Computed values

r2SCAN meta-GGA predicts that defect chalcopyrite HgGa2Se4 (#82) has a unit cell volume of 366.0 Å³ and a number of atoms in the cell of 14.
DFT (PBEsol) predicts that Fe5 Mn1 Pt4 (#123) has a cell volume V of 131.7 Å³ and a number of formula units Z of 1.